First-principles data

HSE06 hybrid DFT gives Nb5O12F (Pmma) a computed electronic band gap of 3.09 eV.

HSE06 hybrid DFT predicts that CsInP2S7 (C2) has a computed electronic band gap of 3.14 eV.

HSE06 hybrid DFT gives K2CaPaS4 (P2/m) a computed electronic band gap of 2.05 eV.

r2SCAN+rVV10 gives Zn2O(CN2) (C2/c) a computed electronic band gap of 2.49 eV.

PBEsol+DMFT gives HfMoP (P-62m) (on the lattice of HfTiP) a computed electronic band gap of 0.00 eV.

DD-RSH-CAM gives Sr4HfGe3O12 (P-1) a computed electronic band gap of 5.58 eV.

HSE06+D3 predicts that CuAuInGaSe4 (I-4) has a computed electronic band gap of 0.69 eV.

rVV10 predicts that ZrNbSe2Te2 (P2/m) has a computed electronic band gap of 0.00 eV.